In experiments on Al0.5Ga0.5As (alloy, F-43m), the thermal conductivity is 11 W/(m K) (alloy). r2SCAN meta-GGA predicts that GaAlAs2 in Pmm2 has a lowest optical phonon at the zone centre (negative if imaginary) of 63.43 cm⁻¹, a mean lattice thermal conductivity at 300 K of 34.21 W/(m K) and a mean lattice thermal conductivity at 300 K with a single isotope of each element of 34.65 W/(m K).